Simulation summary

When Ca2MgSb2 in No. 36 (at a temperature of 300 K) is calculated with r2SCAN+rVV10, the third- to second-order force ratio F_3/F_2 in percent at classical thermal displacements is 18, the four-phonon scattering as a percentage of all scattering of heat-carrying phonons is 12 and the percentage contribution of tunneling to thermal conductivity is 7.
When BiScO4 in No. 13 (at a temperature of 600 K) is calculated with DFT-r2SCAN, the third- to second-order force ratio F_3/F_2 in percent at classical thermal displacements is 21, the four-phonon scattering as a percentage of all scattering of heat-carrying phonons is 6 and the percentage contribution of tunneling to thermal conductivity is 9.
We ran DFT-r2SCAN on Al7BN8 in No. 8 (at a temperature of 600 K) and found that its third- to second-order force ratio F_3/F_2 in percent at classical thermal displacements is 16 and its four-phonon scattering as a percentage of all scattering of heat-carrying phonons is 7.
When BaSbF5 in No. 57 (at a temperature of 300 K) is calculated with DFT-r2SCAN, the third- to second-order force ratio F_3/F_2 in percent at classical thermal displacements is 21, the four-phonon scattering as a percentage of all scattering of heat-carrying phonons is 18 and the percentage contribution of tunneling to thermal conductivity is 37.
When TiCoRuAl in No. 216 (at a temperature of 600 K) is calculated with DFT-r2SCAN, the third- to second-order force ratio F_3/F_2 in percent at classical thermal displacements is 13, the four-phonon scattering as a percentage of all scattering of heat-carrying phonons is 9 and the percentage contribution of tunneling to thermal conductivity is 1.
When AgIn3As2S2 in P-4m2 (at 600 K) is calculated with r2SCAN+rVV10, the third- to second-order force ratio F_3/F_2 in percent at classical thermal displacements is 29, the four-phonon scattering as a percentage of all scattering of heat-carrying phonons is 47 and the percentage contribution of tunneling to thermal conductivity is 19.
When Ba2FeNbO6 (BFN) in No. 225 (at a temperature of 600 K) is calculated with r2SCAN+U, the third- to second-order force ratio F_3/F_2 in percent at classical thermal displacements is 21, the four-phonon scattering as a percentage of all scattering of heat-carrying phonons is 15 and the percentage contribution of tunneling to thermal conductivity is 22.
We ran DFT-r2SCAN on Ca2P2S6 in No. 14 (at a temperature of 300 K) and found that its third- to second-order force ratio F_3/F_2 in percent at classical thermal displacements is 16, its four-phonon scattering as a percentage of all scattering of heat-carrying phonons is 14 and its percentage contribution of tunneling to thermal conductivity is 16.
When tetragonal barium tungsten oxide (at a temperature of 300 K) is calculated with DFT-r2SCAN, the third- to second-order force ratio F_3/F_2 in percent at classical thermal displacements is 15, the four-phonon scattering as a percentage of all scattering of heat-carrying phonons is 10 and the percentage contribution of tunneling to thermal conductivity is 8.
We ran r2SCAN+U on MgFe2O4 (magnesium ferrite) in No. 63 (at a temperature of 300 K) and found that its third- to second-order force ratio F_3/F_2 in percent at classical thermal displacements is 14, its four-phonon scattering as a percentage of all scattering of heat-carrying phonons is 14 and its percentage contribution of tunneling to thermal conductivity is 16.
We ran DFT-r2SCAN on CsAsOF4 in No. 14 (at a temperature of 300 K) and found that its third- to second-order force ratio F_3/F_2 in percent at classical thermal displacements is 15, its four-phonon scattering as a percentage of all scattering of heat-carrying phonons is 26 and its percentage contribution of tunneling to thermal conductivity is 39.
We ran DFT-r2SCAN on MgSiAsP in No. 9 (at a temperature of 300 K) and found that its third- to second-order force ratio F_3/F_2 in percent at classical thermal displacements is 16, its four-phonon scattering as a percentage of all scattering of heat-carrying phonons is 6 and its percentage contribution of tunneling to thermal conductivity is 0.00.
When PbCuAsO4 in No. 2 (at a temperature of 600 K) is calculated with DFT-r2SCAN, the third- to second-order force ratio F_3/F_2 in percent at classical thermal displacements is 24, the four-phonon scattering as a percentage of all scattering of heat-carrying phonons is 24 and the percentage contribution of tunneling to thermal conductivity is 30.
We ran DFT-r2SCAN on AgBi2RhO6 in No. 146 (at a temperature of 300 K) and found that its third- to second-order force ratio F_3/F_2 in percent at classical thermal displacements is 17, its four-phonon scattering as a percentage of all scattering of heat-carrying phonons is 14 and its percentage contribution of tunneling to thermal conductivity is 25.
When DyVO4 in I41/amd (at 300 K) is calculated with DFT-r2SCAN, the third- to second-order force ratio F_3/F_2 in percent at classical thermal displacements is 14, the four-phonon scattering as a percentage of all scattering of heat-carrying phonons is 7 and the percentage contribution of tunneling to thermal conductivity is 4.
When PbCuP2O7 in P21/c (at 300 K) is calculated with DFT-r2SCAN, the third- to second-order force ratio F_3/F_2 in percent at classical thermal displacements is 14, the four-phonon scattering as a percentage of all scattering of heat-carrying phonons is 11 and the percentage contribution of tunneling to thermal conductivity is 32.